| Crystal | Symmetry | Theory | Result |
|---|---|---|---|
| scheelite-type PrAsO4 | - | r2SCAN meta-GGA | conventional cell volume 311.5 Å³; number of atoms in the cell 24; volume per atom 12.98 Å³ |
| PbS | I4/mmm, #139 | rev-vdW-DF2 | cell volume V 229.0 Å³; number of atoms in the cell 8 |
| NiPdGe2 | Pmc2_1, #26 | PET-OMat-S (machine-learned potential) | unit cell volume 120.9 Å³; number of atoms in the cell 8; volume per atom 15.11 Å³ |
| NiAs2O4 | P4_2/mbc, #135 | r2SCAN+U | cell volume 385.3 Å³; number of atoms in the cell 28; volume per atom 13.76 Å³ |
| Cu3N | Pm-3m, #221 | PBEsol+D3(BJ) | volume of the unit cell 52.19 Å³; number of atoms in the cell 4; volume per atom 13.05 Å³ |
| VHfO4 | I-4m2, #119 | MACE-MPA-0 (machine-learned potential) | cell volume V 154.1 Å³; number of formula units Z 2 |
| InSb2Se4Br | C2/m | optB86b-vdW | cell volume V (Z = 4) 884.2 Å³; volume per atom 27.63 Å³ |
| NiCuCo4Ru6 | P3m1, #156 | DFT (PBEsol) | unit-cell volume 146.3 Å³; number of formula units Z 1 |
| CuSi2P3 | Imm2, #44 | r2SCAN meta-GGA | cell volume V 213.8 Å³; number of formula units Z 2 |
| BiPd5 | Cmme, #67 | vdW-DF3-opt1 | conventional cell volume 389.6 Å³; number of formula units Z 4 |
| Ir4Pd5 | I4/mmm | r2SCAN meta-GGA | unit cell volume (Z = 2) 260.9 Å³; volume per atom 14.49 Å³ |
| β-Na3SbS4 | - | DFT (PBEsol) | conventional cell volume (16 atoms) 358.7 Å³; volume per atom 22.42 Å³ |